Simulation summary

r2SCAN run on Zn2Si (Fm-3m) finished: unit cell volume = 199.0 Å³, number of atoms in the cell = 12, volume per atom = 16.58 Å³